Task: estimate the r2SCAN meta-GGA result for RuCu2H6 (Fm-3m).
Answer: H Bader charge -0.21 e